Computed values

CaMnP2O7 (calcium manganese diphosphate) (P-1, #2), (010) slab, terminated by 3 O over Ca, from the bulk band edges by HSE06 -> surface ionization potential 7.49 eV
B1 Cs2 O3 (P63/mmc, #194) by r2SCAN -> energy above hull (E_hull) 55 meV per atom, cohesive energy (E_coh) 4.66 eV atom⁻¹, crystallographic density Dx 3.95 g/cm^3
Ba1 Nd2 S5 Zn1 (I4/mcm, #140), at T = 300 K by r2SCAN -> phononic part of the thermal conductivity for heat flow along the crystallographic a axis 1.4 W/(m K), κL along b 1.4 W/(m K), c-axis lattice thermal conductivity 1.4 W/(m K)
orthorhombic lanthanum iron oxide (001), terminated by 2 O over O by r²SCAN+U -> magnetization integrated within the sphere around each topmost Fe atom 3.78 Bohr magnetons
cubic germanium(II) telluride by HSE06 -> calculated bandgap energy 0.44 eV; vs measured: GeTe (R3m): optical gap 0.8 eV (crystalline, approximate absorption edge, probably Burstein-shifted above the true gap)
glassy tin gallium oxide (Sn0.69Ga0.31O1.845) by r²SCAN+rVV10 (remark: a learned potential made the glass) -> electronic contribution to the dielectric constant 4.14, relative permittivity εr (static) 14.4
Pm-3m BaZrO3(100)/Fm-3m GeTe(100) heterojunction by r²SCAN+rVV10 with HSE06 band edges -> valence band offset Ev(BaZrO3) − Ev(GeTe) -1.79 eV, conduction band offset Ec(BaZrO3) − Ec(GeTe) 2.61 eV
Ca1 Ir2 P2 (0001) (P3221, #154), terminated by a half-occupied layer of Ir over P by r2SCAN -> WF 4.25 eV
Au1 Sb1 Te1 (C2/c, #15), temperature: 600, bands: hse06 by Boltzmann transport with scattering in proportion to the density of states (r²SCAN's bands fitted to HSE06's, with spin-orbit coupling) -> Seebeck coefficient S at 600 K and zero doping for a scattering rate proportional to the density of states -271 μV/K
Sr6IrO (P-31m), -0.8% uniaxial strain along [0001] by r²SCAN+SOC -> D(E) averaged from about 0.2 eV below to about 0.2 eV above EF 0.635 states/eV per atom, strain energy 0.438 meV per atom, uniaxial stress (tension positive) -0.478 GPa
GdTi0.875Al0.125O3 (Pnma, #62), randomly substituted solid solution by r²SCAN+U -> ΔH_mix 7.2 meV per atom, mixing enthalpy interaction parameter 0.330 eV per shared site, net spin magnetization 1.22 μB/atom, crystallographic density Dx 7.11 g/cm^3, relative volume of mixing ΔV_mix/V_Vegard 0.3 %
Li14 O14 Pb3 Rb2 (Immm, #71), point defect Cr_Li, Wyckoff position 8l (0, 0.35, 0.27) by r²SCAN with HSE06 band edges (remark: further charges may be stable) -> (+/0) CTL above the VBM 2.72 eV, (+/0) CTL below the CBM 0.71 eV